DFT results

| Formula | Symmetry | Method | Remark | Magnetocrystalline anisotropy (positive for an easy axis) [meV/atom] |
|---|---|---|---|---|
| RbMnSb | P4/nmm | PBEsol | not the ground state; doubtful | 0.061 |